Na2CaNpF8 (space group I-4m2) by DFT-r2SCAN → electron DOS mass mde 33 m₀, conduction-band effective DOS at 300 K 4.7e+21 cm^-3, CB1–CB2 separation within the CBM spin channel 0.00 eV, energy of the opposite-spin conduction band minimum above the CBM 0.98 eV, m*_DOS,h 34 m₀, effective density of states in the valence band at 300 K 4.9e+21 cm^-3
Sr2CuReN4 (space group P21/m) by DFT-r2SCAN → electron DOS mass mde 0.92 m₀, conduction-band effective DOS at 300 K 2.2e+19 cm^-3, energy difference between the first and second conduction bands 1.11 eV, hole eff. mass 2.8 m₀, m*_DOS,h 4.5 m₀, effective density of states in the valence band at 300 K 2.4e+20 cm^-3
melilite-type Ge2O7Sr2Zn by DFT-r2SCAN → electron DOS mass mde 0.40 m₀, conduction-band effective DOS at 300 K 6.4e+18 cm^-3, energy difference between the first and second conduction bands 2.09 eV, hole eff. mass 7.5 m₀, m*_DOS,h 7.9 m₀, effective density of states in the valence band at 300 K 5.5e+20 cm^-3
C16H30N2NiO10 (space group No. 2) by r2SCAN+rVV10 → electron DOS mass mde 15 m₀, conduction-band effective DOS at 300 K 1.4e+21 cm^-3, CB1–CB2 separation within the CBM spin channel 0.23 eV, energy of the opposite-spin conduction band minimum above the CBM 0.49 eV, hole eff. mass 7.4 m₀, m*_DOS,h 5.1 m₀
Cd(BF4)F (space group C2/c) by DFT-r2SCAN → electron DOS mass mde 0.68 m₀, conduction-band effective DOS at 300 K 1.4e+19 cm^-3, energy difference between the first and second conduction bands 2.75 eV, hole eff. mass 1.9 m₀, m*_DOS,h 2.5 m₀, effective density of states in the valence band at 300 K 1e+20 cm^-3
MnPO4 (space group Pnma) by r2SCAN+U → electron DOS mass mde 4.0 m₀, conduction-band effective DOS at 300 K 2e+20 cm^-3, CB1–CB2 separation within the CBM spin channel 0.03 eV, hole eff. mass 1.5 m₀, m*_DOS,h 3.1 m₀, effective density of states in the valence band at 300 K 1.4e+20 cm^-3
BaPbHgO2I2 (space group Cm) by r2SCAN+rVV10 → electron DOS mass mde 1.2 m₀, conduction-band effective DOS at 300 K 3.1e+19 cm^-3, energy difference between the first and second conduction bands 0.99 eV, hole eff. mass 1.3 m₀, m*_DOS,h 4.3 m₀, effective density of states in the valence band at 300 K 2.3e+20 cm^-3
BrCaH (space group No. 129) by r2SCAN+rVV10 → electron DOS mass mde 0.89 m₀, conduction-band effective DOS at 300 K 2.1e+19 cm^-3, energy difference between the first and second conduction bands 0.60 eV, hole eff. mass 1.1 m₀, m*_DOS,h 1.5 m₀, effective density of states in the valence band at 300 K 4.4e+19 cm^-3
AcO4ScSr (space group No. 107) by DFT-r2SCAN → electron DOS mass mde 0.58 m₀, conduction-band effective DOS at 300 K 1.1e+19 cm^-3, energy difference between the first and second conduction bands 0.64 eV, hole eff. mass 2.0 m₀, m*_DOS,h 7.7 m₀, effective density of states in the valence band at 300 K 5.3e+20 cm^-3
F6RbSnTl (space group No. 163) by DFT-r2SCAN → electron DOS mass mde 1.0 m₀, conduction-band effective DOS at 300 K 2.6e+19 cm^-3, energy difference between the first and second conduction bands 1.02 eV, hole eff. mass 3.3 m₀, m*_DOS,h 5.0 m₀, effective density of states in the valence band at 300 K 2.8e+20 cm^-3
Ba2ZnN2 (space group I4/mmm) by DFT-r2SCAN → electron DOS mass mde 1.4 m₀, conduction-band effective DOS at 300 K 4.3e+19 cm^-3, energy difference between the first and second conduction bands 1.23 eV, hole eff. mass 0.96 m₀, m*_DOS,h 2.2 m₀, effective density of states in the valence band at 300 K 8.4e+19 cm^-3
Bi2Mg6NP (space group No. 225) by DFT-r2SCAN → electron DOS mass mde 0.096 m₀, conduction-band effective DOS at 300 K 7.5e+17 cm^-3, energy difference between the first and second conduction bands 0.02 eV, hole eff. mass 0.38 m₀, m*_DOS,h 1.0 m₀, effective density of states in the valence band at 300 K 2.7e+19 cm^-3